Computed values

Compound  Space group  System  Functional  Remark  Result
Sc3ZnAl2  P4/mmm  +3% biaxial strain in the (110) plane, other dimensions held  PBEsol  -  DOS within ~0.2 eV of E_F 0.594 states/eV per atom; E_strain 20.00 meV/atom; average in-plane normal stress (+ tensile, − compressive) 5.384 GPa
FeCo6Ni2(110) surface  Immm  9.3 Å film  r2SCAN  -  DOS within ~0.2 eV of E_F 0.886 states/eV per atom; max. atomic spin moment m_s 3.052 Bohr magnetons
inverse Heusler Ti2FeGa  F-43m  -  BLYP  -  DOS within ~0.2 eV of E_F 1.617 states/eV per atom; average electron speed at the Fermi level 1.551 10⁵ m/s
Cu7Si  Fm-3m  -  r2SCAN+SOC  doubtful: the k-mesh, or the interpolation on it, may be too coarse  DOS within ~0.2 eV of E_F 0.254 states/eV per atom
Ti3TaMg2C2  P3m1  -  GAM  -  DOS within ~0.2 eV of E_F 0.733 states/eV per atom
BaZn2GaSn  I4mm  -  vdW-DF-cx  -  DOS within ~0.2 eV of E_F 0.331 states/eV per atom
NiRh2Al3  P-3m1  -  WC  -  DOS within ~0.2 eV of E_F 0.615 states/eV per atom
Np2Ni2In  P4/mbm  -  HSE06  not the ground state  DOS within ~0.2 eV of E_F 0.605 states/eV per atom; spin polarization around the Fermi energy 30.37 %; max. atomic spin moment m_s 3.555 Bohr magnetons
Y4O3  I4/mmm  -  r2SCAN  -  DOS within ~0.2 eV of E_F 0.605 states/eV per atom
cupric oxide (CuO)  P4_2/mmc  -  PBEsol  -  DOS within ~0.2 eV of E_F 0.557 states/eV per atom; average electron speed at the Fermi level 2.974 10⁵ m/s; ħω_p (directional average) 3.689 eV; intraband plasma frequency ω_p (E ∥ ab) 3.095 eV; c-axis Drude plasma frequency 4.655 eV; direction-averaged ρλ 12.00 10⁻¹⁶ Ω m²
ordered W0.5Mo0.5Pt  Pmm2  -  HSEsol  -  DOS within ~0.2 eV of E_F 0.417 states/eV per atom; average electron speed at the Fermi level 5.358 10⁵ m/s
BaSrRu2O6  Imm2  -  r2SCAN  -  DOS within ~0.2 eV of E_F 0.247 states/eV per atom; spin polarization around the Fermi energy -83.27 %; max. atomic spin moment m_s 1.408 Bohr magnetons